We ran DFT (r2SCAN) on tetragonal CoNiIn12 in I4/mmm (-0.75% biaxial strain in the (110) plane) (remark: doubtful) and found that its E_strain is 0.989 meV/atom. We ran mBEEF on ScGaAl2N4 in Cmmm (+2% biaxial strain in the (100) plane) and found that its E_strain is 12.80 meV/atom and its average in-plane normal stress (+ tensile, − compressive) is 10.80 GPa. We ran DFT (r2SCAN) on ScBiO3 in Cc (-3% biaxial strain in the (001) plane) and found that its E_strain is 13.57 meV/atom and its average in-plane normal stress (+ tensile, − compressive) is -5.496 GPa. We ran r²SCAN+D3(BJ) on trigonal HfTi2S6 in P-31m (-1.5% biaxial strain in the (0001) plane) and found that its E_strain is 5.351 meV/atom and its average in-plane normal stress (+ tensile, − compressive) is -2.905 GPa. We ran GFN1-xTB (tight binding) on cubic BiTe (bismuth monotelluride) in Fm-3m (-1.5% biaxial strain in the (001) plane) and found that its E_strain is 9.293 meV/atom and its average in-plane normal stress (+ tensile, − compressive) is -3.320 GPa. When MgZnO2 in Cmmm (+0.75% biaxial strain in the (001) plane) is calculated with DFT (r2SCAN), the E_strain is 0.595 meV/atom and the average in-plane normal stress (+ tensile, − compressive) is 1.095 GPa. We ran PET-OMAD-S (machine-learned potential) on Cu4ZnHgSn2Se6Te2 in Cm (+1.5% uniaxial strain along [010]) and found that its E_strain is 0.893 meV/atom and its longitudinal stress in uniaxial tension (+) or compression (−) is 0.780 GPa. When tetragonal SrHg2Ga2 in P4/nmm (-2% biaxial strain in the (110) plane) is calculated with DFT (r2SCAN), the E_strain is 6.479 meV/atom and the average in-plane normal stress (+ tensile, − compressive) is -1.939 GPa.